Simulation summary

Cs3NaAg2H6 [No. 164] by DFT-HSE06 -> calculated VBM–CBM gap 2.82 eV
Ba2Ca2Zn [I4/mmm] by r2SCAN+rVV10 -> calculated VBM–CBM gap 0.00 eV
CuC4N2H4Cl2 [No. 12], at p = 1.5 GPa by PBEsol+DMFT -> calculated VBM–CBM gap 1.75 eV
TiTaCo2Si2 [No. 38] by DFT-HSE06 -> calculated VBM–CBM gap 0.00 eV
AcHO2 [No. 11], (100) surface, 17.3-Å-thick slab by DFT-HSE06 -> calculated VBM–CBM gap 4.26 eV
In2GaAsSb2 [P3m1], -0.75% biaxial strain in the (0001) plane by DFT-HSE06 -> calculated VBM–CBM gap 0.00 eV
scheelite SrWO4 [I41/a] by DFT-HSE06 -> calculated VBM–CBM gap 5.95 eV
C16H13Cl2FN2OS [No. 2] by DFT-HSE06 -> calculated VBM–CBM gap 3.29 eV
ScNbSi [No. 129] by DFT-r2SCAN -> calculated VBM–CBM gap 0.00 eV
Na2In2S3Te [No. 5] by DFT-r2SCAN -> calculated VBM–CBM gap 2.27 eV
IrIn2 [No. 70] by DFT-r2SCAN -> calculated VBM–CBM gap 0.00 eV
C12H4Br4O2 [No. 14] by DFT-HSE06 -> calculated VBM–CBM gap 1.51 eV
TaPd [No. 123], (110) surface, 11.8-Å-thick slab by r2SCAN+SOC -> calculated VBM–CBM gap 0.00 eV
TiNb2Sn [P4/mmm] by DFT-r2SCAN -> calculated VBM–CBM gap 0.00 eV
Tl2CdInCl5 [Immm] by DFT-HSE06 -> calculated VBM–CBM gap 3.92 eV
Hf3NbSe8 [No. 166] by DFT-HSE06 -> calculated VBM–CBM gap 0.00 eV
C10H4Cl2N2S [No. 2], at p = 6 GPa by HSE06+D3 -> calculated VBM–CBM gap 1.78 eV
In2TeS4 [No. 87] by r2SCAN+rVV10 -> calculated VBM–CBM gap 1.85 eV
Ba4RhAsBrCl [P2/m], +1% uniaxial strain along [010] by PBEsol0 -> calculated VBM–CBM gap 1.91 eV
Mg3TaN3 [No. 63], ε_biax = -2% in the (100) plane by DFT (LDA) (remark: doubtful: so small a gap may close between the k-points) -> calculated VBM–CBM gap 0.02 eV
Ni5PdAl2 [I4/mmm] by DFT-HSE06 -> calculated VBM–CBM gap 0.00 eV
NaBaAgGeS4 [No. 82], in the unit cell of NaBaAgSnS4 by SCAN+rVV10 -> calculated VBM–CBM gap 1.88 eV
Tl3Ce2PrS6 [C2/m] by DFT-HSE06 (remark: 4f levels left out) -> calculated VBM–CBM gap 2.41 eV
IrCo6Pt5 [No. 65] by HSE12 -> calculated VBM–CBM gap 0.00 eV
Ta2O5 [C2/m], at 3 GPa by DFT-PBEsol -> calculated VBM–CBM gap 2.04 eV; vs lab value: Ta2O5 (phase not stated) at ambient pressure: band gap 4.2 eV (300 K)
KAuNpSe3 [No. 63] by DFT-HSE06 -> calculated VBM–CBM gap 1.37 eV
BaPa(PO4)2 [C2/c] by DFT-r2SCAN -> calculated VBM–CBM gap 1.18 eV
PdTeO3 [No. 11], ε_biax = -1% in the (001) plane by GW (G0W0 from r2SCAN) -> calculated VBM–CBM gap 1.62 eV
Os2NBr8 [No. 12] by DFT-HSE06 -> calculated VBM–CBM gap 0.79 eV
Sr2Rh9B6 [No. 191] by DFT-r2SCAN -> calculated VBM–CBM gap 0.00 eV
V4ReRu [No. 123] by DFT-r2SCAN -> calculated VBM–CBM gap 0.00 eV
CaYCuTe3 [No. 11] by DFT-HSE06 -> calculated VBM–CBM gap 1.07 eV